1. Co<sub>2</sub>ZrP<sub>2</sub> (space group #139): DFT (PBEsol) unit cell volume 124.2 Å³, number of atoms in the cell 10, volume per atom 12.42 Å³
2. Ru<sub>4</sub>ZnO<sub>10</sub> (space group #136): DFT (r2SCAN) cell volume (30 atoms) 316.5 Å³